Task: estimate the a learned potential, harmonic, on a structure that the potential relaxed and DFT didn't result for Ru2Be17 (space group R-3m).
Answer: ratio of the lowest phonon gap's upper edge to its lower (1 if there is no gap) by a learned potential 1.07, zero-point energy by a learned potential 91.5 meV per atom and vibrational entropy at 298 K by a learned potential 222 J/(mol K)

Q: What does a learned potential, harmonic, on a structure that the potential relaxed and DFT didn't give for rock-salt ZrN (space group Fm-3m)?
A: The ratio of the lowest phonon gap's upper edge to its lower (1 if there is no gap) by a learned potential is 2, the zero-point energy by a learned potential is 64.3 meV per atom and the vibrational entropy at 298 K by a learned potential is 37.2 J/(mol K).
As measured, it has a standard entropy of 9.23 cal/(mol K) (298 K).

Q: What does PET-OMat, harmonic, on a structure that the potential relaxed and DFT didn't give for Cu2CoSbO5 (space group P21/c)?
A: The ratio of the lowest phonon gap's upper edge to its lower (1 if there is no gap) by a learned potential is 1.04, the zero-point energy by a learned potential is 60.5 meV per atom and the vibrational entropy at 298 K by a learned potential is 199.8 J/(mol K).

Q: What does a learned potential, harmonic, on a structure that the potential relaxed and DFT didn't give for Al2CS (space group R-3m)?
A: The ratio of the lowest phonon gap's upper edge to its lower (1 if there is no gap) by a learned potential is 1.12, the zero-point energy by a learned potential is 76.1 meV per atom and the vibrational entropy at 298 K by a learned potential is 61.6 J/(mol K).

Q: What does a learned potential, harmonic, on a structure that the potential relaxed and DFT didn't give for Pr₃HfAs₂F₇ (space group #185)?
A: The ratio of the lowest phonon gap's upper edge to its lower (1 if there is no gap) by a learned potential is 1, the zero-point energy by a learned potential is 41.0 meV per atom and the vibrational entropy at 298 K by a learned potential is 376 J/(mol K).

Task: estimate the PET-OMat, harmonic, on a structure that the potential relaxed and DFT didn't result for LiHoCdP₂ (space group #156).
Answer: ratio of the lowest phonon gap's upper edge to its lower (1 if there is no gap) by a learned potential 1.25, zero-point energy by a learned potential 36.9 meV per atom and vibrational entropy at 298 K by a learned potential 157.5 J/(mol K)

Q: What does a learned potential, harmonic, on a structure that the potential relaxed and DFT didn't give for NaAuSn₂Cl₆ (space group #205)?
A: The ratio of the lowest phonon gap's upper edge to its lower (1 if there is no gap) by a learned potential is 1.09, the zero-point energy by a learned potential is 27.6 meV per atom and the vibrational entropy at 298 K by a learned potential is 416 J/(mol K).

Task: estimate the a learned potential, harmonic, on a structure that the potential relaxed and DFT didn't result for double perovskite barium manganese tungstate (Ba2MnWO6) (element: Mn).
Answer: ratio of the lowest phonon gap's upper edge to its lower (1 if there is no gap) by a learned potential 1.03, zero-point energy by a learned potential 56.1 meV per atom, vibrational entropy at 298 K by a learned potential 241 J/(mol K), mean frequency of Mn's vibrations by a learned potential 204 cm⁻¹ and root-mean-square displacement of Mn along one axis at 298 K by a learned potential 0.069 Å

Task: estimate the PET-MAD, harmonic, on a structure that the potential relaxed and DFT didn't result for Mg2TaO4 (space group Pnnm).
Answer: ratio of the lowest phonon gap's upper edge to its lower (1 if there is no gap) by a learned potential 1.02, zero-point energy by a learned potential 69.8 meV per atom and vibrational entropy at 298 K by a learned potential 119.0 J/(mol K)

Task: estimate the PET-MAD, harmonic, on a structure that the potential relaxed and DFT didn't result for Ba2Ge2Bi (space group C2/m).
Answer: ratio of the lowest phonon gap's upper edge to its lower (1 if there is no gap) by a learned potential 1.09, zero-point energy by a learned potential 17.9 meV per atom and vibrational entropy at 298 K by a learned potential 235.5 J/(mol K)

Q: What does a learned potential, harmonic, on a structure that the potential relaxed and DFT didn't give for CrTiNbO₆ (space group #143)?
A: The ratio of the lowest phonon gap's upper edge to its lower (1 if there is no gap) by a learned potential is 1.02, the zero-point energy by a learned potential is 74.8 meV per atom and the vibrational entropy at 298 K by a learned potential is 138.6 J/(mol K).

Task: estimate the PET-MAD, harmonic, on a structure that the potential relaxed and DFT didn't result for InTiIrO₅ (space group #2).
Answer: ratio of the lowest phonon gap's upper edge to its lower (1 if there is no gap) by a learned potential 1.03, zero-point energy by a learned potential 68.1 meV per atom and vibrational entropy at 298 K by a learned potential 151.2 J/(mol K)

Q: What does PET-MAD, harmonic, on a structure that the potential relaxed and DFT didn't give for Ir₃Cu₅ (space group #213)?
A: The ratio of the lowest phonon gap's upper edge to its lower (1 if there is no gap) by a learned potential is 1, the zero-point energy by a learned potential is 28.6 meV per atom and the vibrational entropy at 298 K by a learned potential is 276.0 J/(mol K).

Q: What does a learned potential, harmonic, on a structure that the potential relaxed and DFT didn't give for TeO2 (space group Pbcn)?
A: The ratio of the lowest phonon gap's upper edge to its lower (1 if there is no gap) by a learned potential is 1.22, the zero-point energy by a learned potential is 66.2 meV per atom and the vibrational entropy at 298 K by a learned potential is 65.7 J/(mol K).
In experiments on TeO2 (P41212), the standard entropy is 74.057 J/(mol K) (298 K).

Task: estimate the a learned potential, harmonic, on a structure that the potential relaxed and DFT didn't result for Cs₆Rb₃Al₃H₄F₁₄ (space group #71).
Answer: ratio of the lowest phonon gap's upper edge to its lower (1 if there is no gap) by a learned potential 1.43, zero-point energy by a learned potential 59.1 meV per atom and vibrational entropy at 298 K by a learned potential 894 J/(mol K)

Task: estimate the a learned potential, harmonic, on a structure that the potential relaxed and DFT didn't result for MgAl(HPO₄)(PO₄)·2H₂O (space group #4).
Answer: ratio of the lowest phonon gap's upper edge to its lower (1 if there is no gap) by a learned potential 1.03, zero-point energy by a learned potential 154.3 meV per atom and vibrational entropy at 298 K by a learned potential 249 J/(mol K)

Task: estimate the a learned potential, harmonic, on a structure that the potential relaxed and DFT didn't result for Ca₃HgO₄ (space group #59).
Answer: ratio of the lowest phonon gap's upper edge to its lower (1 if there is no gap) by a learned potential 1, zero-point energy by a learned potential 51.9 meV per atom and vibrational entropy at 298 K by a learned potential 190.4 J/(mol K)

Q: What does a learned potential, harmonic, on a structure that the potential relaxed and DFT didn't give for NiAs-type titanium monoantimonide (TiSb) (space group #194)?
A: The ratio of the lowest phonon gap's upper edge to its lower (1 if there is no gap) by a learned potential is 1.27, the zero-point energy by a learned potential is 31.6 meV per atom and the vibrational entropy at 298 K by a learned potential is 67.2 J/(mol K).

Task: estimate the PET-MAD, harmonic, on a structure that the potential relaxed and DFT didn't result for AgAuRu₂Se₅ (space group #29).
Answer: ratio of the lowest phonon gap's upper edge to its lower (1 if there is no gap) by a learned potential 1, zero-point energy by a learned potential 29.4 meV per atom and vibrational entropy at 298 K by a learned potential 324.0 J/(mol K)

Q: What does a learned potential, harmonic, on a structure that the potential relaxed and DFT didn't give for KPN2 (space group I-42d)?
A: The ratio of the lowest phonon gap's upper edge to its lower (1 if there is no gap) by a learned potential is 1.35, the zero-point energy by a learned potential is 91.3 meV per atom and the vibrational entropy at 298 K by a learned potential is 64.4 J/(mol K).

Q: What does PET-MAD, harmonic, on a structure that the potential relaxed and DFT didn't give for WCu (space group P-1)?
A: The ratio of the lowest phonon gap's upper edge to its lower (1 if there is no gap) by a learned potential is 1.05, the zero-point energy by a learned potential is 28.8 meV per atom and the vibrational entropy at 298 K by a learned potential is 68.0 J/(mol K).

Q: What does a learned potential, harmonic, on a structure that the potential relaxed and DFT didn't give for AgHgZnInSeS₃ (space group #1)?
A: The ratio of the lowest phonon gap's upper edge to its lower (1 if there is no gap) by a learned potential is 1.06, the zero-point energy by a learned potential is 31.7 meV per atom and the vibrational entropy at 298 K by a learned potential is 302.4 J/(mol K).

Task: estimate the PET-MAD, harmonic, on a structure that the potential relaxed and DFT didn't result for AgTiNbO5 (space group C2/m).
Answer: ratio of the lowest phonon gap's upper edge to its lower (1 if there is no gap) by a learned potential 1.01, zero-point energy by a learned potential 62.9 meV per atom and vibrational entropy at 298 K by a learned potential 180.0 J/(mol K)

Q: What does PET-MAD, harmonic, on a structure that the potential relaxed and DFT didn't give for PdSnGe (space group #31)?
A: The ratio of the lowest phonon gap's upper edge to its lower (1 if there is no gap) by a learned potential is 1.1, the zero-point energy by a learned potential is 23.5 meV per atom and the vibrational entropy at 298 K by a learned potential is 121.5 J/(mol K).